Computed values

crystal, space group, system, functional, remark, result
orthorhombic Al₂GaInSb₄, "Amm2, #38", -, r2SCAN, -, lowest zone-centre optic mode frequency (negative when imaginary) 38.02 cm⁻¹; orientation-averaged phonon thermal conductivity at 300 K 19.63 W m-1 K-1; isotropic average of the lattice thermal conductivity tensor at 300 K in the absence of isotopic disorder 19.86 W m-1 K-1
rhombohedral AlCdPS, "R3m, #160", -, LDA, -, lowest zone-centre optic mode frequency (negative when imaginary) 69.12 cm⁻¹
orthorhombic Be₂Cd₂S₃Se, "Amm2, #38", at 2.5 GPa, PBEsol, -, lowest zone-centre optic mode frequency (negative when imaginary) 44.11 cm⁻¹; average high-frequency dielectric constant 6.300; n_∞ (orientational average) 2.510
tetragonal BaLaSr₂, "P4/mmm, #123", -, PET-OMAD-S (machine-learned potential), doubtful: it relaxed to a cell whose proportions differ from the given one's by over 8%, lowest zone-centre optic mode frequency (negative when imaginary) 52.09 cm⁻¹
tetragonal La₂MnO₂, "I4/mmm, #139", -, PBEsol, not the ground state, lowest zone-centre optic mode frequency (negative when imaginary) 91.40 cm⁻¹
cubic Co₃Mn₄Pt, "Im3̄m, #229", -, PET-OMat-S (machine-learned potential), -, lowest zone-centre optic mode frequency (negative when imaginary) 117.0 cm⁻¹
wolframite-type MoNiO₄, -, "+2.4% uniaxial strain along [100], other dimensions held", PBEsol, not the ground state, lowest zone-centre optic mode frequency (negative when imaginary) 106.7 cm⁻¹
trigonal Pd₂Sn₃, "P3̄m1, #164", on the lattice of Pd2Ga3, MACE-MPA-0 (machine-learned potential), -, lowest zone-centre optic mode frequency (negative when imaginary) 107.3 cm⁻¹
rhombohedral ordered AlAs₀.₂Sb₀.₈, "R3m, #160", -, PET-OMAD-S (machine-learned potential), -, lowest zone-centre optic mode frequency (negative when imaginary) 38.49 cm⁻¹; orientation-averaged phonon thermal conductivity at 300 K 25.27 W m-1 K-1; κ_L perpendicular to c at 300 K 27.38 W m-1 K-1; isotropic average of the lattice thermal conductivity tensor at 300 K in the absence of isotopic disorder 25.63 W m-1 K-1
rhombohedral CrF₆Zn, "R3̄, #148", "+2.4% uniaxial strain along [0001], other dimensions held", PBEsol, -, lowest zone-centre optic mode frequency (negative when imaginary) 102.5 cm⁻¹
WMo3, Immm, -, PBEsol, -, lowest zone-centre optic mode frequency (negative when imaginary) 138.2 cm⁻¹; electron-phonon coupling parameter 0.381; 300 K electron mean free path 13.72 nm
Gd3O, P6322, -, SevenNet-l3i5 (machine-learned potential), -, lowest zone-centre optic mode frequency (negative when imaginary) 49.93 cm⁻¹
tetragonal MoO₄Zn, "I4₁/a, #88", at 8 GPa, PBEsol, -, lowest zone-centre optic mode frequency (negative when imaginary) -63.93 cm⁻¹
rhombohedral CsIO₃, "R3m, #160", on the lattice of RbIO3, PET-OMAD-S (machine-learned potential), -, lowest zone-centre optic mode frequency (negative when imaginary) 98.83 cm⁻¹
rhombohedral AsISn₂, "R3̄m, #166", on the lattice of Pb2AsI, PET-OMAD-S (machine-learned potential), -, lowest zone-centre optic mode frequency (negative when imaginary) -28.02 cm⁻¹
tetragonal AuSiSn₂Sr, "I4mm, #107", -, HSE06, -, lowest zone-centre optic mode frequency (negative when imaginary) 65.58 cm⁻¹